DFT results

crystal, space group, case, method, remark, result, measured
a-Sb₁₆Te₈₄ (at.%), -, -, r2SCAN+rVV10, a learned potential made the glass; this method failed its lab check; its conductivities tend to be low, κ at 300 K in the Allen-Feldman model 0.154 W/(m·K); thermal diffusivity α at 300 K 0.137 mm²/s, -
Cs2CuMnI5Cl, Fmm2, -, r2SCAN, doubtful: the cell and its end members may not have kept one structure, excess enthalpy over a mechanical mixture of I4/mmm Cs₂CuMnCl₆ and I4/mmm Cs₂CuMnI₆ 3.639 meV per atom, -
ordered Mg₀.₅Zn₀.₅O, #166, -, HSE06, -, optical dielectric constant 3.58; lowest optical phonon frequency ω_opt(Γ) 167 1/cm; ω_max(Γ) with LO–TO splitting 663 1/cm, -
Pd3AgHg2, Cmmm, -, r2SCAN, -, CIE L* 79; CIELAB a* 0.00; CIELAB yellow-blue coordinate b* 3; C* value in CIELAB color space 3, -
Na₂S(111) (Fm3̄m)/Ba₂SnO₄(001) (I4/mmm) stack, -, -, r2SCAN+rVV10, -, separation work 0.669 J m-2; shortest distance across the interface 2.23 angstrom; interface dipole potential step ΔV 0.238 eV, -
TiTaSbO₆, #2, -, r2SCAN, -, electric field gradient V_zz at Ti -1.56 ×10²¹ V/m²; quadrupole asymmetry parameter for titanium 0.74; absolute value of eQV_zz/h at the titanium nucleus 9.33 MHz; highest Ti NQR frequency 1.88 MHz; electric field gradient V_zz at Ta -10.6 ×10²¹ V/m²; quadrupole asymmetry parameter for tantalum 0.34, -
MoZn₂Al intermetallic, #123, -, PET-OMAD-S (machine-learned potential), -, Hill shear modulus 67.82 GPa; Young's modulus (Voigt–Reuss–Hill average) 175.5 GPa; elastic constant C11 183.6 GPa; elastic constant C12 138.8 GPa; elastic constant C13 103.3 GPa; elastic constant C33 218.5 GPa, -
YTi₃ intermetallic, #194, -, r2SCAN, -, electric field gradient V_zz at Y 6.87 ×10²¹ V/m²; quadrupole asymmetry parameter for yttrium 0.19; electric field gradient V_zz at Ti -1.32 ×10²¹ V/m²; quadrupole asymmetry parameter for titanium 0.76; absolute value of eQV_zz/h at the titanium nucleus 7.86 MHz; highest Ti NQR frequency 1.58 MHz, -
FeSbSe, #14, -, r2SCAN, -, phonon free energy at 50 K 37 meV per atom; phonon free energy at 100 K 35 meV per atom; phonon free energy at 200 K 20 meV per atom; phonon free energy at 298 K -5 meV per atom; phonon free energy at 600 K -123 meV per atom; phonon free energy at 1000 K -339 meV per atom, -
a-Si₀.₇₇Y₀.₁₈B₀.₀₅O₀.₈₈₄N₀.₆₆₇, -, -, r2SCAN+rVV10, a learned potential made the glass, Cahill-Pohl minimum thermal conductivity at 300 K 1.2 W/(m·K); high-temperature k_min from the Cahill model 1.5 W/(m·K); longitudinal sound speed c_L 6.91 km/s; transverse speed of sound 3.96 km/s, -
Ti₄MnPd₁₅ intermetallic, #123, -, r2SCAN, -, average Bader charge of Ti 1.59 e; average Bader charge of Mn 0.93 e; average Bader charge of Pd -0.49 e, -
cesium magnesium tin selenide Cs₂MgSn₃Se₈, #19, based on the r²SCAN-rVV10 crystal structure, TASK, -, computed energy band gap 2.28 eV, band gap 1.92 eV (orthorhombic)
Sr13Mn8O30, P-1, -, r2SCAN+U, -, energy above the convex hull 47 meV per atom; ρ 4.97 g/cm^3, -
calcium yttrium telluride Ca₂Y₃Te₆, #12, -, r2SCAN+rVV10, -, electronic density of states at the Fermi level N(E_F) 0.27 per eV per atom, -
MnFe₃Ni₆ intermetallic, #11, -, r2SCAN, -, computed energy band gap 0.00 eV, -
amorphous Ta80P20, -, -, r2SCAN, a learned potential made the glass; this method failed its lab check, overall thermal conductivity λ at 300 K 4.40 W/(m·K); k_e (T = 300 K) 3.91 W/(m·K); vibrational thermal conductivity at 300 K 0.48 W/(m·K), -
lithium strontium indium oxide LiSrInO₃, #11, -, r2SCAN shifted to the HSE06 gap, -, direct absorption onset at α = 1 μm⁻¹ 4.42 eV; computed offset of the absorption onset above the band gap 0.17 eV; direct absorption onset at α = 10 μm⁻¹ 5.24 eV; optical absorption coefficient for vertical transitions at a wavelength of 589 nm 0.00 per μm; ideal PCE at 0.5 μm absorber thickness (direct transitions only) 0.0 %, -
W₅RhIr₄ intermetallic, #123, -, r2SCAN, -, W 5d orbital occupancy per atom 4.9; barycentre of the filled part of the W 5d band referenced to the Fermi energy -3.26 eV; Rh 4d orbital occupancy per atom 8.2; barycentre of the filled part of the Rh 4d band referenced to the Fermi energy -3.31 eV; Ir 5d orbital occupancy per atom 7.8; barycentre of the filled part of the Ir 5d band referenced to the Fermi energy -3.76 eV, -
thallium lead neptunium sulfide Tl₃Pb₂NpS₆, #12, -, r2SCAN+rVV10, -, average volume per atom 27.1 A^3/atom, -
NiPt₃ intermetallic, #123, -, r2SCAN, -, avg. on-site spring constant k of Ni 145 N/m; avg. on-site spring constant k of Pt 183 N/m, -
gallium molybdenum sulfide Ga₃Mo₂S₇, #174, (0001) face, band alignment in G0W0 (on r2SCAN's bands), -, "E_vac − E_VBM (G0W0, lowest-energy surface) 6.31 eV; surface G0W0 electron affinity 4.25 eV", -
Pa₆NCl₁₅, #229, -, r2SCAN+rVV10, -, spontaneous magnetization 0.081 T, -
Co2Ag3Al3, P4/mmm, at 2.5 GPa, r2SCAN+rVV10, -, net magnetic moment μ 0.25 μ_B/atom, -
Zr2Ru4PbSn, P4/mmm, -, r2SCAN, -, net magnetic moment μ 0.00 μ_B/atom, -
Sc4Co3Ni, P4/mmm, -, r2SCAN, "metallic, and in good metals electrons carry most of the heat", B/G ratio 1.56; longitudinal acoustic velocity 5.86 km/s; transverse wave speed c_T 3.44 km/s; mean acoustic wave velocity 3.82 km/s; Debye temperature θ_D 455 K; minimum lattice contribution to the thermal conductivity 1.1 W/(m·K), -
orthorhombic Nd₂TiO₅, -, -, r2SCAN, -, phonon free energy at 50 K 62 meV per atom; phonon free energy at 100 K 61 meV per atom; phonon free energy at 200 K 51 meV per atom; phonon free energy at 298 K 33 meV per atom; phonon free energy at 600 K -57 meV per atom; phonon free energy at 1000 K -233 meV per atom, -
RbTlCuBr6, P1, -, r2SCAN+rVV10 shifted to the HSE06 gap, -, computed offset of the absorption onset above the band gap 0.00 eV; direct absorption onset at α = 10 μm⁻¹ 2.06 eV; ideal PCE at 0.5 μm absorber thickness (direct transitions only) 20.0 %, -
sodium lithium uranium selenide NaLi₂USe₄, #139, -, r2SCAN, -, modulus of the U atomic spin moment with SO coupling 1.21 μ_B, -
MnP-type MoAs, #62, -, r2SCAN, -, mean interband ε″ (800–2500 nm) 36, -
Pd₆ZnIn intermetallic, #123, -, r2SCAN, -, electric field gradient V_zz at Zn -0.35 ×10²¹ V/m²; quadrupole asymmetry parameter for zinc 0.00; absolute value of eQV_zz/h at the zinc nucleus 1.02 MHz; highest Zn NQR frequency 0.306 MHz; electric field gradient V_zz at In 1.12 ×10²¹ V/m²; quadrupole asymmetry parameter for indium 0.00, -
Al₃O₃(PO₄), #160, -, "r2SCAN, from the elastic constants", -, longitudinal sound velocity v_l (polycrystalline average) 9.73 km/s; transverse elastic wave velocity v_t of the polycrystalline material 5.36 km/s; θ_D from the elastic constants C_ij 821 K, -
C₁₀H₉ClN₂O₄, #4, -, r2SCAN+rVV10, -, E(VB) − E(VB−1) 0.00 eV, -